Calculated properties

With r2SCAN+rVV10, we obtain for MoWCo₄Ni₂ in No. 65 a volume of the conventional unit cell (16 atoms) of 180.7 Å³. With HISS, we obtain for scandium digermanide in No. 63 a volume of the conventional unit cell (Z = 4) of 217.7 Å³ and a volume per atom of 18.14 Å³. Calculations on La₃NiPt₄ in No. 174 with r2SCAN meta-GGA yield a volume of the conventional unit cell of 174.4 Å³, a number of atoms in the cell of 8 and a volume per atom of 21.80 Å³. Calculations on B11 TiAg in P4/nmm with r2SCAN0 yield a volume of the conventional unit cell (Z = 2) of 68.28 Å³. Calculations on CaThSe₂ in No. 166 with r2SCAN meta-GGA yield a volume of the conventional unit cell (hexagonal axes, 12 atoms) of 310.0 Å³ and a volume per atom of 25.83 Å³. With r2SCAN meta-GGA, we obtain for Mn3Co3Ga2 in R3m a volume of the conventional unit cell (hexagonal axes) of 291.4 Å³ and a number of atoms in the cell of 24. With r2SCAN meta-GGA, we obtain for TaW₂Nb in No. 216 a volume of the conventional unit cell (16 atoms) of 268.1 Å³. With HSE06 hybrid DFT, we obtain for CaBi₄O₉ in No. 36 a volume of the conventional unit cell of 814.2 Å³, a number of formula units Z of 4 and a volume per atom of 14.54 Å³. Calculations on wurtzite tin monocarbide with DFT (PBE) yield a volume of the conventional unit cell (4 atoms) of 65.67 Å³. With GFN1-xTB (tight binding), we obtain for AlB6N6Sb in Fmm2 a volume of the conventional unit cell of 601.3 Å³ and a number of atoms in the cell of 56. Calculations on zirconium diarsenide in No. 62 with DFT (PBEsol) yield a volume of the conventional unit cell (Z = 4) of 223.2 Å³. With DFT (PBEsol), we obtain for Au₃Cu₃Sn₂ in No. 47 a volume of the conventional unit cell (Z = 1) of 129.9 Å³. Calculations on BiMgFeO₅ in No. 14 with r2SCAN+U yield a volume of the conventional unit cell of 428.2 Å³ and a number of formula units Z of 4. Calculations on Li₅PO in No. 123 with HSE12 yield a volume of the conventional unit cell of 76.03 Å³, a number of formula units Z of 1 and a volume per atom of 10.86 Å³. Calculations on Au6CdSb in Pmm2 with DFT (PBEsol) yield a volume of the conventional unit cell (Z = 1) of 145.3 Å³. Calculations on MgYRh₂Si₂ in No. 12 with DFT (PBEsol) yield a volume of the conventional unit cell (Z = 2) of 197.3 Å³. With Stillinger-Weber (force field), we obtain for Cd4HgS4Se in R3m a volume of the conventional unit cell (hexagonal axes) of 763.9 Å³, a number of atoms in the cell of 30 and a volume per atom of 25.46 Å³. Calculations on CuIrS₂ in No. 12 with HSE06 hybrid DFT yield a volume of the conventional unit cell of 269.9 Å³, a number of atoms in the cell of 16 and a volume per atom of 16.87 Å³. With r2SCAN+SOC, we obtain for SrAlGe in No. 187 a volume of the conventional unit cell (3 atoms) of 76.40 Å³ and a volume per atom of 25.47 Å³. Calculations on ZrTiCu2 in Pmma with PET-OMat-S (machine-learned potential) yield a volume of the conventional unit cell of 128.6 Å³ and a number of atoms in the cell of 8. With r2SCAN+rVV10, we obtain for Cs₅Te₃ in No. 87 a volume of the conventional unit cell (32 atoms) of 1525 Å³. With r2SCAN meta-GGA, we obtain for WRu₂ in No. 63 a volume of the conventional unit cell of 171.6 Å³, a number of atoms in the cell of 12 and a volume per atom of 14.30 Å³. With PBE+D3, we obtain for Dy4GaSbS9 in Aea2 a volume of the conventional unit cell of 2542 Å³ and a number of formula units Z of 8. With DFT (PBEsol), we obtain for Cs₃KTl₄O₄ in No. 1 a volume of the conventional unit cell (12 atoms) of 320.4 Å³. With r2SCAN meta-GGA, we obtain for Mg4Pt3 in P4/mmm a volume of the conventional unit cell of 121.7 Å³ and a number of atoms in the cell of 7. With r2SCAN meta-GGA, we obtain for CsCl-type rubidium iodide a volume of the conventional unit cell (Z = 1) of 86.77 Å³ and a volume per atom of 43.39 Å³. Calculations on Fe4PS7 in R3 with r2SCAN meta-GGA yield a volume of the conventional unit cell (hexagonal axes, Z = 3) of 480.6 Å³ and a volume per atom of 13.35 Å³. Calculations on praseodymium scandium oxide in No. 62 with DFT (PBE) yield a volume of the conventional unit cell (20 atoms) of 267.0 Å³. With MACE-MPA-0 (machine-learned potential), we obtain for HfZrSi₂ in No. 26 a volume of the conventional unit cell of 138.4 Å³ and a number of formula units Z of 2. With PBE+D3, we obtain for rock salt lead(II) selenide a volume of the conventional unit cell (Z = 4) of 230.6 Å³. With DFT (PBE), we obtain for PrNi₆Sn₄Si₂ in No. 191 a volume of the conventional unit cell of 207.5 Å³, a number of formula units Z of 1 and a volume per atom of 15.96 Å³. With r2SCAN meta-GGA, we obtain for Ac₂Au₄ZnSi₃ in No. 115 a volume of the conventional unit cell of 207.9 Å³ and a number of formula units Z of 1.